Calculated properties

Formula	Symmetry	Theory	Sizes of spin moments (with spin-orbit coupling, Co) [μB]	Sizes of spin moments (with spin-orbit coupling, Ni) [μB]	Sizes of spin moments (with spin-orbit coupling, Pt) [μB]	Net spin moment (with spin-orbit coupling) [μB per formula unit]
Co$_3$NiPt$_4$	I4/mmm, tetragonal	DFT-r2SCAN	2.18	0.94	0.39	8.55